Simulation summary

triclinic C20H24N2O6S2 (P-1, No. 2)
functional: r2SCAN+rVV10
mh* at 16° from [01−1]: 3.3 m_0
mh* at 8° from [011]: 8.1 m_0
mh* (2° from a*): 48 m_0

rhombohedral ZrNb7 (R-3m, No. 166)
functional: DFT (r2SCAN)
real part of the relative permittivity at 633 nm: -4.2
ε″(633 nm): 14

tetragonal Pb4HgTeSe4 (I4/m, No. 87)
functional: GFN1-xTB (tight binding)
arithmetic mean of the Voigt and Reuss shear moduli: 41.27 GPa
E_VRH: 106.1 GPa
elastic stiffness coefficient c11: 205.6 GPa
elastic stiffness coefficient c12: 44.39 GPa
elastic stiffness coefficient c13: -0.71 GPa
elastic stiffness coefficient c33: 243.5 GPa

ReSeS (F-43m)
functional: r2SCAN+rVV10
ρ: 8.79 g/cc
E_coh: 5.00 eV per atom